First-principles data

When In3Pd2PtZr3 (P-62m) is calculated with r2SCAN meta-GGA, the cell volume per atom is 19.6 Å³/atom.

When Au3Pd2 (Immm) is calculated with SevenNet-0 (machine-learned potential), the lowest optical-branch frequency at the BZ center (negative for an imaginary mode) is 48.34 cm^-1.

We ran r2SCAN meta-GGA on LaNbSi (P4/nmm) and found that its Si 3p orbital occupancy per atom is 2.9 and its occupied Si 3p band center relative to the Fermi level is -2.26 eV.

When Cu2P2U (P-3m1) is calculated with r2SCAN meta-GGA, the average interband dielectric loss factor ε″ over the 800–2500 nm band is 16.

When GeMgO6Sc2 (P-3m1) (biaxial ε∥ = -0.8%, (0001) plane) is calculated with GAM (remark: without LO-TO splitting), the maximum zone-center phonon frequency (no LO-TO splitting) is 761 cm^-1.

We ran r2SCAN+rVV10 on Hf2Te3 (R-3) and found that its free-carrier plasma energy without interband screening is 2.72 eV, its smallest principal Drude plasma energy ħω_p is 0.77 eV, its lowest volume plasmon energy Ep is 18.04 eV, its solar absorptance of an opaque sample is 59 %, its daylight transmittance of a 10 nm film is 42 % and its hyperbolic window width is 0.14 eV.

When Mo(110) on YVO4(100) (zircon structure) is calculated with r2SCAN+rVV10 with HSE06 band edges, the electron injection barrier is 0.35 eV.

We ran r2SCAN+U+rVV10 shifted to the HSE06 gap on thallium iron trichloride (TlFeCl3) (C2/m) and found that its long-wavelength refractive index is 1.89, its electronic contribution to the dielectric constant is 3.58, its 589 nm refractive index is 1.94, its Δn(λ → ∞) is 0.051, its birefringence Δn at 589 nm is 0.057 and its constringence is 26.